Compound  Space group  System  Functional  Remark  Result  observed
CsKAgSb  P2_1/m  -  DFT (r2SCAN)  -  directionally averaged hole effective mass (harmonic mean) 5.257 m₀  -
BaTi2O5  Pnma  +1.5% equibiaxial strain in (100)  DFT (r2SCAN)  -  directionally averaged hole effective mass (harmonic mean) 3.089 m₀; elastic strain energy 3.621 meV per atom; mean in-plane normal stress in the tension-positive convention 2.995 GPa  -
HfAuGa  F-43m  -  DFT (LDA)  -  directionally averaged hole effective mass (harmonic mean) 0.763 m₀  -
C14H24Sn2  C2/m  on the lattice of C14H24Ge2  r2SCAN+D3(BJ)  doubtful  directionally averaged hole effective mass (harmonic mean) 2.216 m₀  -
Cd4Pb2Se3STe2  C2  -  GLLB-SC  -  directionally averaged hole effective mass (harmonic mean) 0.818 m₀  -
KInP  P-1  -  DFT (r2SCAN)  -  directionally averaged hole effective mass (harmonic mean) 1.011 m₀  -
BaSrAgAuO4  P-1  -  DFT (PBEsol)  doubtful  directionally averaged hole effective mass (harmonic mean) 1.479 m₀  -
C15H15N3O2  P-1  P = 4 GPa  vdW-DF2  -  directionally averaged hole effective mass (harmonic mean) 2.294 m₀  -
TiPt2S6  C2/m  -  HSE06+D3(BJ)  doubtful  directionally averaged hole effective mass (harmonic mean) 0.918 m₀  -
SrSnN2  I-42d  -  GLLB-SC  -  directionally averaged hole effective mass (harmonic mean) 1.054 m₀  -
Sr2InSbO6  C2/m  -  DFT (r2SCAN)  doubtful  directionally averaged hole effective mass (harmonic mean) 1.766 m₀  -
SrSiP2  I-42d  -  HLE16  -  directionally averaged hole effective mass (harmonic mean) 0.533 m₀  -
Rb2K2Mg2SnSi  Amm2  on the lattice of Rb2K2Cd2SnSi  DFT (PBEsol)  doubtful: the gap is so narrow that the bands may be inverted  directionally averaged hole effective mass (harmonic mean) 1.128 m₀  -
half-Heusler TiIrSb  F-43m  -  DFT (LDA)  -  directionally averaged hole effective mass (harmonic mean) 0.569 m₀  -
Ba3In2As2P2  C2  -  r2SCAN+D4  -  directionally averaged hole effective mass (harmonic mean) 0.387 m₀; mixing enthalpy with respect to C2/c Ba3In2P4 and C2/c Ba3In2As4 3.656 meV per atom  -
CaCdI4  C2/m  sheet, 1 layer  r2SCAN+D3(BJ)+SOC  -  directionally averaged hole effective mass (harmonic mean) 0.587 m₀  -
NaH2SI  Pmma  -  DFT (PBEsol)  -  directionally averaged hole effective mass (harmonic mean) 0.849 m₀; Hill shear modulus 4.85 GPa; Hill-averaged Young's modulus 12.91 GPa; VRH Poisson's ratio 0.331; longitudinal sound speed in the polycrystalline material 2.712 km s⁻¹  -
In5AlAs6  Pmm2  -  DFT (r2SCAN)  -  directionally averaged hole effective mass (harmonic mean) 0.080 m₀  -
ordered MgAg2SiSe2.5S1.5  P1  -  DFT (PBEsol)  -  directionally averaged hole effective mass (harmonic mean) 0.560 m₀; Hill shear modulus 15.09 GPa; Hill-averaged Young's modulus 41.46 GPa; frequency of the highest optical mode at Γ in the computed cell 495.0 cm⁻¹; mixing enthalpy with respect to Pmn21 MgAg2SiSe4 and Pmn21 MgAg2SiS4 6.024 meV per atom; VRH Poisson's ratio 0.374  -
ordered Cs1.5Rb0.5AuAs  Pm  -  vdW-DF-cx  -  directionally averaged hole effective mass (harmonic mean) 1.063 m₀  -
rhombohedral Se  R-3  P = 4.5 GPa  vdW-DF3-opt2  -  directionally averaged hole effective mass (harmonic mean) 0.195 m₀  Se (trigonal, P3121) at ambient pressure: hole mass 1.4 m_e (density-of-states)
ordered Cs0.25Rb0.25K0.5SrBi  I4mm  +1.6% equibiaxial strain in (001)  MN15-L  -  directionally averaged hole effective mass (harmonic mean) 0.747 m₀; median optical transition energy 2.558 eV  -
Ga3Al5Sb7As  R3m  -  DFT (r2SCAN)  -  directionally averaged hole effective mass (harmonic mean) 0.146 m₀  -
NaSnI3  Cmc2_1  -  rVV10  -  directionally averaged hole effective mass (harmonic mean) 0.917 m₀  -